Calculated properties

When Cr2Si (I4/mmm) is calculated with r²SCAN+rVV10, the unit cell volume (6 atoms) is 69.60 Å³.

We ran PBEsol on monoclinic Sr2SnGaSi (Pm) and found that its unit cell volume (5 atoms) is 134.0 Å³.

When trigonal Ge3C (P3m1) is calculated with PET-MAD-S 1.6 (machine-learned potential), the unit cell volume (4 atoms) is 68.15 Å³.

We ran EAM (force field) on tetragonal AgCu5 (P4/mmm) and found that its unit cell volume is 76.65 Å³ and its number of atoms in the cell is 6.

We ran SevenNet-0 (machine-learned potential) on KAgZn3S2O2 (Cm) and found that its unit cell volume is 315.3 Å³, its number of formula units Z is 2 and its volume per atom is 17.52 Å³.

When hexagonal InSb (P-6m2) is calculated with PET-OMAD-S (machine-learned potential), the unit cell volume is 52.34 Å³ and the number of atoms in the cell is 2.

When Sr3SiO (Imma) is calculated with r2SCAN, the unit cell volume (Z = 4) is 511.6 Å³.

We ran LDA on monoclinic CsRbGe2Br6 (Pm) and found that its unit cell volume (10 atoms) is 321.0 Å³.